DFT results

Crystal, Space group, System, Theory, Remark, Result
monoclinic O9 Se2 V2, P21/c, "substitutional C on the O site, lattice site 4e (0.06, 0.54, 0.84), growth environment where the defect forms most readily", r2SCAN+rVV10 with HSE06 band edges, further charges may be stable, defect formation energy at the valence band maximum (q = +4) -2.41 eV; defect formation energy at the valence band maximum (q = +2) 1.49 eV; defect formation energy at the valence band maximum (q = +1) 3.69 eV; defect formation energy at the valence band maximum (q = 0) 6.58 eV
orthorhombic Al1 Sr2 Te5 Y1, Cmc21, "substitutional Mg on the Al site, under the most favorable growth conditions for the defect", r2SCAN+rVV10 with HSE06 band edges, -, defect formation energy at the valence band maximum (q = +1) 0.66 eV; defect formation energy at the valence band maximum (q = 0) 0.83 eV; defect formation energy at the valence band maximum (q = -1) 1.00 eV
orthorhombic perovskite BaTiO3, -, "missing Ti atom, under the most favorable growth conditions for the defect", r2SCAN with HSE06 band edges, "By its imaginary polar vibration the perfect crystal would distort at 0 K, and these numbers are for the undistorted form", defect formation energy at the valence band maximum (q = +4) 2.20 eV; defect formation energy at the valence band maximum (q = +1) 3.40 eV; defect formation energy at the valence band maximum (q = -1) 5.84 eV; defect formation energy at the valence band maximum (q = -2) 7.76 eV; defect formation energy at the valence band maximum (q = -4) 9.05 eV
CaLaAgTe3, P21/m, "Ca vacancy, in the growth that favours it most", r2SCAN+rVV10 with HSE06 band edges, -, defect formation energy at the valence band maximum (q = +2) 1.92 eV; defect formation energy at the valence band maximum (q = -1) 2.08 eV; defect formation energy at the valence band maximum (q = -2) 2.44 eV
orthorhombic Er1 H2 K3 O10 Si3, Pnma, "substitutional P on the Si site, Wyckoff position 8d at (0.1, 0.6, 0.91), chemical potential limit that minimizes the defect formation energy", r2SCAN with HSE06 band edges, -, defect formation energy at the valence band maximum (q = +1) -2.58 eV; defect formation energy at the valence band maximum (q = -1) 8.26 eV
MgSO4, Cmcm, "Zn on Mg's site, in the growth that favours it most", r2SCAN with HSE06 band edges, -, defect formation energy at the valence band maximum (q = 0) 0.07 eV; defect formation energy at the valence band maximum (q = -1) 7.11 eV; defect formation energy at the valence band maximum (q = -2) 14.24 eV
2-MnP4, -, "substitutional As on the P site, 2i site at (0.3, 0.65, 0.42), under the growth conditions most favorable for the defect", r2SCAN with HSE06 band edges, -, defect formation energy at the valence band maximum (q = 0) 0.28 eV; defect formation energy at the valence band maximum (q = -1) 1.55 eV; defect formation energy at the valence band maximum (q = -2) 3.22 eV
monoclinic B3 Nd1 O6, C2/c, "substitutional N on the O site, Wyckoff site 8f, x = 0.11, y = 0.11, z = 0.71, optimal growth conditions for forming this defect", r2SCAN with HSE06 band edges, -, defect formation energy at the valence band maximum (q = +3) 0.95 eV; defect formation energy at the valence band maximum (q = +2) 0.51 eV; defect formation energy at the valence band maximum (q = 0) 2.56 eV; defect formation energy at the valence band maximum (q = -1) 5.21 eV